Simulation summary

SrLaPt₂ intermetallic (P2₁/m) by DFT (r2SCAN) -> unscreened Drude plasma frequency ħω_p 3.62 eV, smallest principal value of unscreened ħω_p 3.35 eV, lowest plasmon excitation energy 10.56 eV, solar absorptance at zero transmittance 52 %, T_lum (film thickness 10 nm) 27 %, hyperbolic bandwidth 0.00 eV
Sr₂LaAu₆ intermetallic (P6/mmm) by DFT (r2SCAN) -> unscreened Drude plasma frequency ħω_p 4.32 eV, smallest principal value of unscreened ħω_p 3.23 eV, lowest plasmon excitation energy 8.10 eV, localised surface plasmon Q factor (−ε1/ε2) for 633 nm light 0.20, solar absorptance at zero transmittance 44 %, T_lum (film thickness 10 nm) 43 %
Ti₂Pd₃Zn intermetallic (P4mm) by DFT (r2SCAN) -> unscreened Drude plasma frequency ħω_p 3.19 eV, smallest principal value of unscreened ħω_p 2.22 eV, lowest plasmon excitation energy 11.42 eV, solar absorptance at zero transmittance 49 %, T_lum (film thickness 10 nm) 25 %, hyperbolic bandwidth 0.00 eV
Ca2Cu3Ga5 (Ibam) by DFT (r2SCAN) -> unscreened Drude plasma frequency ħω_p 5.32 eV, smallest principal value of unscreened ħω_p 5.20 eV, lowest plasmon excitation energy 13.28 eV, localised surface plasmon Q factor (−ε1/ε2) for 633 nm light 0.54, solar absorptance at zero transmittance 30 %, T_lum (film thickness 10 nm) 29 %
ScCo₂GeC (Cmcm) by DFT (r2SCAN) -> unscreened Drude plasma frequency ħω_p 3.08 eV, smallest principal value of unscreened ħω_p 2.70 eV, lowest plasmon excitation energy 8.78 eV, solar absorptance at zero transmittance 49 %, T_lum (film thickness 10 nm) 25 %, hyperbolic bandwidth 0.00 eV
ytterbium silver antimonide (YbAgSb) (Pnma) by DFT (r2SCAN) -> unscreened Drude plasma frequency ħω_p 1.40 eV, smallest principal value of unscreened ħω_p 0.98 eV, lowest plasmon excitation energy 13.13 eV, solar absorptance at zero transmittance 59 %, T_lum (film thickness 10 nm) 28 %, hyperbolic bandwidth 0.00 eV
lanthanum titanium silicide (LaTiSi₃) (P6₃/mmc) by DFT (r2SCAN) -> unscreened Drude plasma frequency ħω_p 2.98 eV, lowest plasmon excitation energy 15.52 eV, solar absorptance at zero transmittance 48 %, T_lum (film thickness 10 nm) 24 %, hyperbolic bandwidth 0.00 eV, mean interband ε″ (800–2500 nm) 28
NbPt₁₂Sn₃ intermetallic (P4/mmm) by DFT (r2SCAN) -> unscreened Drude plasma frequency ħω_p 2.19 eV, smallest principal value of unscreened ħω_p 1.69 eV, lowest plasmon excitation energy 22.78 eV, solar absorptance at zero transmittance 43 %, T_lum (film thickness 10 nm) 11 %, hyperbolic bandwidth 0.00 eV
CaSn₂Bi intermetallic (P4/mmm) by r2SCAN+rVV10 -> unscreened Drude plasma frequency ħω_p 7.35 eV, smallest principal value of unscreened ħω_p 6.67 eV, lowest plasmon excitation energy 12.83 eV, localised surface plasmon Q factor (−ε1/ε2) for 633 nm light 1.3, solar absorptance at zero transmittance 20 %, T_lum (film thickness 10 nm) 21 %
Zr₄RhZn intermetallic (P4/mmm) by DFT (r2SCAN) -> unscreened Drude plasma frequency ħω_p 3.78 eV, smallest principal value of unscreened ħω_p 2.99 eV, lowest plasmon excitation energy 15.61 eV, solar absorptance at zero transmittance 40 %, T_lum (film thickness 10 nm) 17 %, hyperbolic bandwidth 0.00 eV
La2Mg3Ru2 (C2/m) by DFT (r2SCAN) -> unscreened Drude plasma frequency ħω_p 2.78 eV, smallest principal value of unscreened ħω_p 2.27 eV, lowest plasmon excitation energy 11.35 eV, localised surface plasmon Q factor (−ε1/ε2) for 633 nm light 0.06, solar absorptance at zero transmittance 40 %, T_lum (film thickness 10 nm) 20 %
V3W4Cr (P4/mmm) by DFT (r2SCAN) -> unscreened Drude plasma frequency ħω_p 6.70 eV, smallest principal value of unscreened ħω_p 6.10 eV, lowest plasmon excitation energy 12.21 eV, solar absorptance at zero transmittance 36 %, T_lum (film thickness 10 nm) 16 %, hyperbolic bandwidth 0.00 eV
La2Pt3AgAs4 (P-4m2) by DFT (r2SCAN) -> unscreened Drude plasma frequency ħω_p 3.50 eV, smallest principal value of unscreened ħω_p 2.51 eV, lowest plasmon excitation energy 13.46 eV, solar absorptance at zero transmittance 48 %, T_lum (film thickness 10 nm) 28 %, hyperbolic bandwidth 0.00 eV
Cu2Ge (P-62m) by DFT (r2SCAN) -> unscreened Drude plasma frequency ħω_p 5.98 eV, smallest principal value of unscreened ħω_p 5.67 eV, lowest plasmon excitation energy 14.42 eV, localised surface plasmon Q factor (−ε1/ε2) for 633 nm light 0.26, solar absorptance at zero transmittance 31 %, T_lum (film thickness 10 nm) 20 %
Pd₆PtCu₅ intermetallic (P2/m) by DFT (r2SCAN) -> unscreened Drude plasma frequency ħω_p 4.50 eV, smallest principal value of unscreened ħω_p 3.62 eV, localised surface plasmon Q factor (−ε1/ε2) for 633 nm light 0.70, solar absorptance at zero transmittance 30 %, T_lum (film thickness 10 nm) 26 %, hyperbolic bandwidth 0.00 eV
BaMg₂Au intermetallic (Cmcm) by DFT (r2SCAN) -> unscreened Drude plasma frequency ħω_p 3.39 eV, smallest principal value of unscreened ħω_p 2.60 eV, lowest plasmon excitation energy 8.08 eV, localised surface plasmon Q factor (−ε1/ε2) for 633 nm light 0.27, solar absorptance at zero transmittance 37 %, T_lum (film thickness 10 nm) 28 %
La5RuZn2 (Pbam) by DFT (r2SCAN) -> unscreened Drude plasma frequency ħω_p 2.15 eV, smallest principal value of unscreened ħω_p 1.81 eV, lowest plasmon excitation energy 11.10 eV, localised surface plasmon Q factor (−ε1/ε2) for 633 nm light 0.22, solar absorptance at zero transmittance 39 %, T_lum (film thickness 10 nm) 23 %
magnesium hafnium tantalum nitride (Mg₂HfTaN₄) (P2/m) by DFT (r2SCAN) -> unscreened Drude plasma frequency ħω_p 4.28 eV, smallest principal value of unscreened ħω_p 3.05 eV, lowest plasmon excitation energy 1.88 eV, transparency bandwidth above the plasmon resonance 1.17 eV, solar absorptance at zero transmittance 60 %, T_lum (film thickness 10 nm) 93 %
zirconium titanium arsenide (Zr₂TiAs₂) (P4/mbm) by DFT (r2SCAN) -> unscreened Drude plasma frequency ħω_p 2.43 eV, smallest principal value of unscreened ħω_p 2.33 eV, lowest plasmon excitation energy 18.98 eV, solar absorptance at zero transmittance 46 %, T_lum (film thickness 10 nm) 29 %, hyperbolic bandwidth 0.00 eV
lanthanum zinc telluride (La₄ZnTe₃) (Cmmm) by r2SCAN+rVV10 -> unscreened Drude plasma frequency ħω_p 2.06 eV, smallest principal value of unscreened ħω_p 1.79 eV, lowest plasmon excitation energy 10.72 eV, localised surface plasmon Q factor (−ε1/ε2) for 633 nm light 0.06, solar absorptance at zero transmittance 57 %, T_lum (film thickness 10 nm) 66 %
Os₄Al₁₃ intermetallic (C2/m) by DFT (r2SCAN) -> unscreened Drude plasma frequency ħω_p 3.13 eV, smallest principal value of unscreened ħω_p 1.81 eV, lowest plasmon excitation energy 20.09 eV, solar absorptance at zero transmittance 58 %, T_lum (film thickness 10 nm) 37 %, hyperbolic bandwidth 0.21 eV
nickel zinc silicide (Ni₈ZnSi₂) (C2/m) by DFT (r2SCAN) -> unscreened Drude plasma frequency ħω_p 4.20 eV, smallest principal value of unscreened ħω_p 3.95 eV, lowest plasmon excitation energy 18.54 eV, localised surface plasmon Q factor (−ε1/ε2) for 633 nm light 0.49, solar absorptance at zero transmittance 36 %, T_lum (film thickness 10 nm) 30 %
Nb₂PtSe₂S₄ (C2/m) by r2SCAN+rVV10 -> unscreened Drude plasma frequency ħω_p 2.31 eV, smallest principal value of unscreened ħω_p 0.33 eV, lowest plasmon excitation energy 21.67 eV, solar absorptance at zero transmittance 65 %, T_lum (film thickness 10 nm) 43 %, hyperbolic bandwidth 0.62 eV
DyPdGa intermetallic (Pnma) by DFT (r2SCAN) -> unscreened Drude plasma frequency ħω_p 3.86 eV, smallest principal value of unscreened ħω_p 3.14 eV, lowest plasmon excitation energy 13.57 eV, localised surface plasmon Q factor (−ε1/ε2) for 633 nm light 0.47, solar absorptance at zero transmittance 39 %, T_lum (film thickness 10 nm) 36 %
strontium palladium zinc silicide (Sr₂Pd₆ZnSi) (C2/m) by DFT (r2SCAN) -> unscreened Drude plasma frequency ħω_p 3.47 eV, smallest principal value of unscreened ħω_p 2.98 eV, lowest plasmon excitation energy 9.37 eV, solar absorptance at zero transmittance 46 %, T_lum (film thickness 10 nm) 27 %, hyperbolic bandwidth 0.00 eV
UFe₈Al₄ intermetallic (I4/mmm) by DFT (r2SCAN) -> unscreened Drude plasma frequency ħω_p 3.25 eV, smallest principal value of unscreened ħω_p 3.12 eV, lowest plasmon excitation energy 16.79 eV, localised surface plasmon Q factor (−ε1/ε2) for 633 nm light 0.36, solar absorptance at zero transmittance 36 %, T_lum (film thickness 10 nm) 21 %
LaMg₉Pd₃ intermetallic (C2/m) by DFT (r2SCAN) -> unscreened Drude plasma frequency ħω_p 3.69 eV, smallest principal value of unscreened ħω_p 3.43 eV, lowest plasmon excitation energy 10.63 eV, localised surface plasmon Q factor (−ε1/ε2) for 633 nm light 0.89, solar absorptance at zero transmittance 27 %, T_lum (film thickness 10 nm) 34 %
CaYRhPd (P4mm) by DFT (r2SCAN) -> unscreened Drude plasma frequency ħω_p 3.22 eV, smallest principal value of unscreened ħω_p 2.69 eV, lowest plasmon excitation energy 10.81 eV, localised surface plasmon Q factor (−ε1/ε2) for 633 nm light 0.85, solar absorptance at zero transmittance 35 %, T_lum (film thickness 10 nm) 42 %
LaPdPt intermetallic (Imma) by DFT (r2SCAN) -> unscreened Drude plasma frequency ħω_p 3.33 eV, lowest plasmon excitation energy 10.30 eV, localised surface plasmon Q factor (−ε1/ε2) for 633 nm light 0.05, solar absorptance at zero transmittance 42 %, T_lum (film thickness 10 nm) 23 %, hyperbolic bandwidth 0.00 eV
Rh₂WIn intermetallic (P4/mmm) by DFT (r2SCAN) -> unscreened Drude plasma frequency ħω_p 5.79 eV, smallest principal value of unscreened ħω_p 5.71 eV, lowest plasmon excitation energy 13.41 eV, localised surface plasmon Q factor (−ε1/ε2) for 633 nm light 0.13, solar absorptance at zero transmittance 38 %, T_lum (film thickness 10 nm) 18 %
RhPdAuBi intermetallic (F-43m) by DFT (r2SCAN) -> unscreened Drude plasma frequency ħω_p 4.87 eV, lowest plasmon excitation energy 16.97 eV, localised surface plasmon Q factor (−ε1/ε2) for 633 nm light 0.15, solar absorptance at zero transmittance 40 %, T_lum (film thickness 10 nm) 26 %, mean interband ε″ (800–2500 nm) 34
AgZn4Al7 (P-3m1) by DFT (r2SCAN) -> unscreened Drude plasma frequency ħω_p 8.52 eV, smallest principal value of unscreened ħω_p 7.81 eV, lowest plasmon excitation energy 14.31 eV, localised surface plasmon Q factor (−ε1/ε2) for 633 nm light 1.2, solar absorptance at zero transmittance 13 %, T_lum (film thickness 10 nm) 10 %